r2SCAN meta-GGA predicts that TiMoH4 (R-3m) has a unit cell volume (hexagonal axes, 18 atoms) of 127.4 Å³ and a volume per atom of 7.080 Å³.

DFT (PBE) predicts that Nb3Ga2 (P4/mbm) has a unit cell volume of 169.6 Å³ and a number of formula units Z of 2.

r²SCAN+rVV10 gives PbSn4O9 (C2) a unit cell volume (28 atoms) of 432.1 Å³.

r²SCAN+rVV10 gives PbLu2O4 (Cmcm) a unit cell volume (28 atoms) of 400.7 Å³.

HSE06 hybrid DFT predicts that In2Ga3AlAs6 (C222) has a unit cell volume (Z = 2) of 590.2 Å³.

HSE12s gives TaTiV2N4 (Pmm2) a unit cell volume (8 atoms) of 73.51 Å³.

r2SCAN meta-GGA gives La2Al3 (Cmce) a unit cell volume (20 atoms) of 513.4 Å³.

r²SCAN+rVV10 predicts that Cd12Zn3PdTe16 (Fmm2) has a unit cell volume of 4202 Å³, a number of atoms in the cell of 128 and a volume per atom of 32.83 Å³.

r2SCAN meta-GGA predicts that ordered ScTi3As1.5P0.5 (Amm2) has a unit cell volume of 397.9 Å³ and a number of atoms in the cell of 24.

DFT (PBEsol) gives SC16 GaAs (Pa-3) a unit cell volume of 332.4 Å³ and a number of atoms in the cell of 16.

r²SCAN+U predicts that Sr2CrRhO6 (Cmc2_1) has a unit cell volume (40 atoms) of 492.0 Å³ and a volume per atom of 12.30 Å³.

r2SCAN meta-GGA predicts that Sr13Cu2S5 (P3m1) has a unit cell volume (Z = 1) of 736.8 Å³ and a volume per atom of 36.84 Å³.

r2SCAN meta-GGA gives Cs2RuO2Cl4 (I4/mmm) a unit cell volume (Z = 2) of 527.0 Å³ and a volume per atom of 29.28 Å³.

r2SCAN meta-GGA gives orthorhombic Zr3N4 a unit cell volume (Z = 4) of 358.1 Å³.

TM predicts that NaLiMgSe2 (I-4m2) has a unit cell volume (Z = 2) of 224.3 Å³.

GFN1-xTB (tight binding) predicts that wurtzite BP (P63mc) has a unit cell volume (Z = 2) of 47.93 Å³.

DFT (PBEsol) predicts that ordered BaHf0.5Ti0.5O3 (P4/mmm) (remark: doubtful: the cells may differ in a second way, such as a distortion that only some of them made, so their differences needn't come from the stated change) has a unit cell volume of 134.3 Å³ and a number of atoms in the cell of 10.

DFT (PBE) gives Li3SeS2 (P4/mmm) a unit cell volume (6 atoms) of 95.53 Å³.

MACE-MPA-0 (machine-learned potential) predicts that LuTi3N4 (P63/mmc) has a unit cell volume (Z = 2) of 165.7 Å³ and a volume per atom of 10.36 Å³.

r2SCAN meta-GGA predicts that Y2CoRhB2N2 (P-4m2) has a unit cell volume (8 atoms) of 95.20 Å³.

r²SCAN+rVV10 predicts that CuCdGaTe3 (Cm) has a unit cell volume of 352.3 Å³ and a number of formula units Z of 2.

HSE06 hybrid DFT predicts that NiPt (Pm-3m) has a unit cell volume (Z = 1) of 25.64 Å³.

MEAM (force field) predicts that B2 CuPd (Pm-3m) has a unit cell volume of 25.41 Å³ and a number of atoms in the cell of 2.

HISS predicts that Nb2Cr3Mo4 (P-3m1) has a unit cell volume (9 atoms) of 130.3 Å³ and a volume per atom of 14.47 Å³.

DFT (PBEsol) predicts that Ni2CuMg3 (P-3m1) has a unit cell volume (6 atoms) of 84.52 Å³.

PET-OMat-S (machine-learned potential) gives Ga6P2AsSb3 (P3m1) a unit cell volume of 309.6 Å³ and a number of formula units Z of 1.

r2SCAN meta-GGA predicts that SrSn2Sb2As4 (P-3m1) has a unit cell volume of 245.3 Å³, a number of atoms in the cell of 9 and a volume per atom of 27.26 Å³.

r2SCAN meta-GGA predicts that CsTaO2(OH)2 (P31m) has a unit cell volume of 314.4 Å³, a number of atoms in the cell of 24 and a volume per atom of 13.10 Å³.

r2SCAN meta-GGA predicts that BaNiSi2 (Cmcm) has a unit cell volume of 326.7 Å³ and a number of formula units Z of 4.

vdW-DF gives ordered Sn0.25Ge0.75Te (Amm2) a unit cell volume (16 atoms) of 559.8 Å³.

HISS gives Tl2MnSiTe4 (I-42m) a unit cell volume (16 atoms) of 510.0 Å³ and a volume per atom of 31.87 Å³.

r2SCAN meta-GGA predicts that MnRh14Pt (P4/mmm) has a unit cell volume (Z = 1) of 221.3 Å³ and a volume per atom of 13.83 Å³.